Computed values

Sc5SbSe4 (Immm) by r2SCAN meta-GGA → B0 83 GPa
LaIr2Al2 (I4/mmm) by SevenNet-l3i5 (machine-learned potential) → B0 117 GPa
HfGeO4 (I41/amd) by DFT-LDA → B0 229 GPa; vs measured: HfGeO4 (I41/a): bulk modulus 242 GPa
ZnMn2O3 (Imm2) by r²SCAN+U → B0 128 GPa
ReMn2B (Cmcm) by r2SCAN meta-GGA → B0 202 GPa
Mn2FeZn (P4mm) by r2SCAN meta-GGA → B0 90 GPa
RhGeSbO6 (P-31c) by r2SCAN meta-GGA → B0 215 GPa
Ta2MnVPt4 (Cmmm) by HSE06 hybrid DFT → B0 226 GPa
K4Ba3Bi7O21 (P4/mmm) by r²SCAN+rVV10 → B0 125 GPa
GdBiO3 (R-3) by r2SCAN meta-GGA → B0 75 GPa
TiPd6Te (P4/mmm) by r2SCAN meta-GGA → B0 157 GPa
NdAuSn (P63/mmc) by r2SCAN meta-GGA → B0 79 GPa
K2PtCl6-type Rb2WCl6 by DFT (PBEsol) → B0 15 GPa
AgAu2Cu2 (C2/m) by DFT (PBEsol) → B0 158 GPa
Sc4FeAl3 (P4/mmm) by r2SCAN meta-GGA → B0 81 GPa
CaPdSnGe (Cmc21) by PET-MAD-S 1.6 (machine-learned potential) → B0 66 GPa